Simulation summary

Ba₃Sr₃Bi₂N₂ (barium strontium bismuth nitride) [P6₃/mmc, #194] by r²SCAN+rVV10 and r²SCAN -> electron polaron coupling constant α 1.12, electron polaron binding energy Ep 30 meV, electron polaron mass 0.53 mₑ, Fröhlich coupling constant α for holes 0.905, h⁺ polaron binding energy 24 meV, m_pol (holes) 0.30 mₑ
InGa₇As₈ (indium gallium arsenide) [F4̄3m, #216] by DFT (r2SCAN) -> electron polaron coupling constant α 0.054, electron polaron binding energy Ep 1.8 meV, electron polaron mass 0.046 mₑ, Fröhlich coupling constant α for holes 0.160, h⁺ polaron binding energy 5.4 meV, m_pol (holes) 0.44 mₑ
Yb₄OCl₆ [P6₃mc, #186] by DFT (r2SCAN) -> electron polaron coupling constant α 1.90, electron polaron binding energy Ep 49 meV, electron polaron mass 0.50 mₑ, average ħω_LO 25 meV
Zr3WN6 [Cmc21] by DFT (r2SCAN) -> electron polaron coupling constant α 1.09, electron polaron binding energy Ep 80 meV, electron polaron mass 1.2 mₑ, Fröhlich coupling constant α for holes 1.78, h⁺ polaron binding energy 129 meV, average ħω_LO 72 meV
Bi₂MgTiO₆ (bismuth magnesium titanium oxide) [P1, #1] by DFT (r2SCAN) -> electron polaron coupling constant α 1.83, electron polaron binding energy Ep 93 meV, electron polaron mass 0.54 mₑ, average ħω_LO 50 meV
Ba₃ThSe₇ (barium thorium selenide) [Imm2, #44] by r²SCAN+rVV10 and r²SCAN -> electron polaron coupling constant α 1.79, electron polaron binding energy Ep 38 meV, electron polaron mass 0.68 mₑ, Fröhlich coupling constant α for holes 2.42, h⁺ polaron binding energy 52 meV, m_pol (holes) 1.9 mₑ
AgZn₂AlTe₄ (silver zinc aluminum telluride) [I4̄2m, #121] by r²SCAN+rVV10 and r²SCAN -> electron polaron coupling constant α 0.240, electron polaron binding energy Ep 6.4 meV, electron polaron mass 0.14 mₑ, Fröhlich coupling constant α for holes 0.439, h⁺ polaron binding energy 12 meV, average ħω_LO 26 meV
Cd₂TeS [I4̄2d, #122] by r²SCAN+rVV10 and r²SCAN -> electron polaron coupling constant α 0.396, electron polaron binding energy Ep 11 meV, electron polaron mass 0.12 mₑ, Fröhlich coupling constant α for holes 0.834, h⁺ polaron binding energy 23 meV, average ħω_LO 28 meV
cubic SrF2 [Fm-3m] by DFT (r2SCAN) -> electron polaron coupling constant α 3.82, electron polaron binding energy Ep 194 meV, electron polaron mass 1.3 mₑ, Fröhlich coupling constant α for holes 9.48, average ħω_LO 48 meV
CuGeIrS4 [Imma] by DFT (r2SCAN) -> electron polaron coupling constant α 0.286, electron polaron binding energy Ep 7.5 meV, electron polaron mass 0.47 mₑ, Fröhlich coupling constant α for holes 0.398, h⁺ polaron binding energy 10 meV, m_pol (holes) 0.63 mₑ
ZnAl4As4Se [R3m] by DFT (r2SCAN) -> electron polaron coupling constant α 0.324, electron polaron binding energy Ep 13 meV, electron polaron mass 0.37 mₑ, Fröhlich coupling constant α for holes 0.484, h⁺ polaron binding energy 20 meV
Cr₂ZrO₈ (chromium zirconium oxide) [P3̄m1, #164] by r²SCAN+rVV10 and r²SCAN -> electron polaron coupling constant α 2.82, electron polaron binding energy Ep 201 meV, electron polaron mass 2.8 mₑ, Fröhlich coupling constant α for holes 4.38, h⁺ polaron binding energy 322 meV
Mg2(PO4)Cl [Pna21] by DFT (r2SCAN) -> electron polaron coupling constant α 2.36, electron polaron binding energy Ep 151 meV, electron polaron mass 0.69 mₑ, average ħω_LO 62 meV
Y₃O₄Cl [Cmcm, #63] by DFT (r2SCAN) -> electron polaron coupling constant α 3.06, electron polaron binding energy Ep 138 meV, electron polaron mass 1.0 mₑ, Fröhlich coupling constant α for holes 5.94, average ħω_LO 43 meV
ZnIn₂Se₄ (zinc indium selenide) [P4̄2m, #111] by r²SCAN+rVV10 and r²SCAN -> electron polaron coupling constant α 0.461, electron polaron binding energy Ep 11 meV, electron polaron mass 0.16 mₑ, Fröhlich coupling constant α for holes 0.989, h⁺ polaron binding energy 24 meV, m_pol (holes) 0.83 mₑ
AgInSiS4 [I-4] by DFT (r2SCAN) -> electron polaron coupling constant α 0.875, electron polaron binding energy Ep 25 meV, electron polaron mass 0.33 mₑ, Fröhlich coupling constant α for holes 1.71, h⁺ polaron binding energy 48 meV
TlSmS₂ (thallium samarium sulfide) [R3̄m, #166] by r²SCAN+rVV10 and r²SCAN -> electron polaron coupling constant α 2.50, electron polaron binding energy Ep 73 meV, electron polaron mass 1.8 mₑ, Fröhlich coupling constant α for holes 1.37, h⁺ polaron binding energy 40 meV, m_pol (holes) 0.44 mₑ
rocksalt RbF by DFT (r2SCAN) -> electron polaron coupling constant α 4.53, electron polaron binding energy Ep 164 meV, electron polaron mass 1.5 mₑ, Fröhlich coupling constant α for holes 14.0, average ħω_LO 34 meV
PdO₂ (palladium oxide) [P3̄m1, #164] by r²SCAN+rVV10 and r²SCAN -> electron polaron coupling constant α 0.279, electron polaron binding energy Ep 22 meV, electron polaron mass 0.83 mₑ, Fröhlich coupling constant α for holes 0.519, h⁺ polaron binding energy 40 meV, m_pol (holes) 2.8 mₑ
HfW₂O₈ (hafnium tungsten oxide) [P3̄m1, #164] by r²SCAN+rVV10 and r²SCAN -> electron polaron coupling constant α 2.51, electron polaron binding energy Ep 173 meV, electron polaron mass 1.7 mₑ, Fröhlich coupling constant α for holes 4.93, h⁺ polaron binding energy 354 meV, average ħω_LO 67 meV
Ba₂MgP₂ (barium magnesium phosphide) [Ibam, #72] by r²SCAN+rVV10 and r²SCAN -> electron polaron coupling constant α 1.11, electron polaron binding energy Ep 33 meV, electron polaron mass 0.45 mₑ, Fröhlich coupling constant α for holes 1.17, h⁺ polaron binding energy 35 meV, m_pol (holes) 0.52 mₑ
Ga₂GeTe [I4̄2d, #122] by r²SCAN+rVV10 and r²SCAN -> electron polaron coupling constant α 0.061, electron polaron binding energy Ep 1.4 meV, electron polaron mass 0.048 mₑ, Fröhlich coupling constant α for holes 0.145, h⁺ polaron binding energy 3.4 meV, m_pol (holes) 0.25 mₑ
CsBF₄ [Pnma, #62] by DFT (r2SCAN) -> electron polaron coupling constant α 6.37, average ħω_LO 24 meV
SrLuCuS₃ (strontium lutetium copper sulfide) [Cmcm, #63] by DFT (r2SCAN) -> electron polaron coupling constant α 1.62, electron polaron binding energy Ep 51 meV, electron polaron mass 0.80 mₑ, Fröhlich coupling constant α for holes 1.95, h⁺ polaron binding energy 62 meV, m_pol (holes) 1.2 mₑ
SrMgO2 [Pnma] by DFT (r2SCAN) -> electron polaron coupling constant α 2.05, electron polaron binding energy Ep 126 meV, electron polaron mass 0.57 mₑ, Fröhlich coupling constant α for holes 6.45, average ħω_LO 60 meV
SnCd₂SiP₄ [I4̄, #82] by DFT (r2SCAN) -> electron polaron coupling constant α 0.156, electron polaron binding energy Ep 6.0 meV, electron polaron mass 0.15 mₑ, Fröhlich coupling constant α for holes 0.316, h⁺ polaron binding energy 12 meV, average ħω_LO 38 meV
Au₃VSe₄ (gold vanadium selenide) [P4̄3m, #215] by r²SCAN+rVV10 and r²SCAN -> electron polaron coupling constant α 0.502, electron polaron binding energy Ep 6.9 meV, electron polaron mass 2.0 mₑ, Fröhlich coupling constant α for holes 0.242, h⁺ polaron binding energy 3.3 meV, m_pol (holes) 0.53 mₑ
LaGaOS2 [Pbcm] by DFT (r2SCAN) -> electron polaron coupling constant α 2.16, electron polaron binding energy Ep 80 meV, electron polaron mass 1.4 mₑ, Fröhlich coupling constant α for holes 3.47, h⁺ polaron binding energy 132 meV, average ħω_LO 36 meV
TaSbO₅ [C2/c, #15] by DFT (r2SCAN) -> electron polaron coupling constant α 2.07, electron polaron binding energy Ep 152 meV, electron polaron mass 1.0 mₑ, Fröhlich coupling constant α for holes 3.55, h⁺ polaron binding energy 264 meV, m_pol (holes) 4.2 mₑ
NaGaCr₂O₈ (sodium gallium chromium oxide) [C2/m, #12] by DFT (r2SCAN) -> electron polaron coupling constant α 4.03, electron polaron binding energy Ep 246 meV, electron polaron mass 6.9 mₑ, average ħω_LO 58 meV
Al3BC [P63/mmc] by DFT (r2SCAN) -> electron polaron coupling constant α 0.717, electron polaron binding energy Ep 33 meV, electron polaron mass 0.30 mₑ, Fröhlich coupling constant α for holes 1.05, h⁺ polaron binding energy 49 meV, m_pol (holes) 0.76 mₑ
WOBr₄ [I4, #79] by r²SCAN+rVV10 and r²SCAN -> electron polaron coupling constant α 1.21, electron polaron binding energy Ep 48 meV, electron polaron mass 1.4 mₑ, average ħω_LO 37 meV